Calculated properties

* Ca2F2O2 (C2/m), temperature: 300: Boltzmann equation in PET-MAD, on a structure that the potential relaxed and DFT didn't mean lattice thermal conductivity at 300 K by the Boltzmann equation in a learned potential 8.47 W/(m K), lattice thermal conductivity in its best direction at 300 K by the Boltzmann equation in a learned potential 9.60 W/(m K), lattice thermal conductivity in its worst direction at 300 K by the Boltzmann equation in a learned potential 7.09 W/(m K), ratio of the best direction's lattice thermal conductivity to the worst's at 300 K by the Boltzmann equation in a learned potential 1.35, mean lattice thermal conductivity with one isotope of each element at 300 K by the Boltzmann equation in a learned potential 8.53 W/(m K), mean width of the phonons, as a share of their frequency, at 300 K by the Boltzmann equation in a learned potential 2.17 %
* GeP2Pt2S (Pm), temperature: 300: Boltzmann equation in PET-MAD, on a structure that the potential relaxed and DFT didn't mean lattice thermal conductivity at 300 K by the Boltzmann equation in a learned potential 34.81 W/(m K), lattice thermal conductivity in its best direction at 300 K by the Boltzmann equation in a learned potential 40.93 W/(m K), lattice thermal conductivity in its worst direction at 300 K by the Boltzmann equation in a learned potential 30.16 W/(m K), ratio of the best direction's lattice thermal conductivity to the worst's at 300 K by the Boltzmann equation in a learned potential 1.36, mean lattice thermal conductivity with one isotope of each element at 300 K by the Boltzmann equation in a learned potential 35.92 W/(m K), mean width of the phonons, as a share of their frequency, at 300 K by the Boltzmann equation in a learned potential 0.33 %
* lutetium magnesium telluride (Lu2MgTe4) (Fd-3m), temperature: 300: Boltzmann equation in PET-MAD, on a structure that the potential relaxed and DFT didn't mean lattice thermal conductivity at 300 K by the Boltzmann equation in a learned potential 3.66 W/(m K), lattice thermal conductivity in its best direction at 300 K by the Boltzmann equation in a learned potential 3.66 W/(m K), lattice thermal conductivity in its worst direction at 300 K by the Boltzmann equation in a learned potential 3.66 W/(m K), ratio of the best direction's lattice thermal conductivity to the worst's at 300 K by the Boltzmann equation in a learned potential 1.00, mean lattice thermal conductivity with one isotope of each element at 300 K by the Boltzmann equation in a learned potential 3.70 W/(m K), mean width of the phonons, as a share of their frequency, at 300 K by the Boltzmann equation in a learned potential 1.26 %
* magnesium manganese oxide (Mg3MnO4) (Pm-3m), temperature: 300, grain: 20: Boltzmann equation in PET-OMat, on a structure that the potential relaxed and DFT didn't (remark: without scattering by spins) mean lattice thermal conductivity at 300 K by the Boltzmann equation in a learned potential 17.22 W/(m K), lattice thermal conductivity in its best direction at 300 K by the Boltzmann equation in a learned potential 17.22 W/(m K), lattice thermal conductivity in its worst direction at 300 K by the Boltzmann equation in a learned potential 17.22 W/(m K), ratio of the best direction's lattice thermal conductivity to the worst's at 300 K by the Boltzmann equation in a learned potential 1.00, mean lattice thermal conductivity with one isotope of each element at 300 K by the Boltzmann equation in a learned potential 17.56 W/(m K), lattice thermal conductivity along a at 300 K by the Boltzmann equation in a learned potential 17.22 W/(m K)
* gold aluminum tin arsenide (AuAlSn2As4) (I-4), temperature: 300: Boltzmann equation in PET-MAD, on a structure that the potential relaxed and DFT didn't mean lattice thermal conductivity at 300 K by the Boltzmann equation in a learned potential 1.72 W/(m K), lattice thermal conductivity in its best direction at 300 K by the Boltzmann equation in a learned potential 1.87 W/(m K), lattice thermal conductivity in its worst direction at 300 K by the Boltzmann equation in a learned potential 1.42 W/(m K), ratio of the best direction's lattice thermal conductivity to the worst's at 300 K by the Boltzmann equation in a learned potential 1.32, mean lattice thermal conductivity with one isotope of each element at 300 K by the Boltzmann equation in a learned potential 1.73 W/(m K), mean width of the phonons, as a share of their frequency, at 300 K by the Boltzmann equation in a learned potential 3.18 %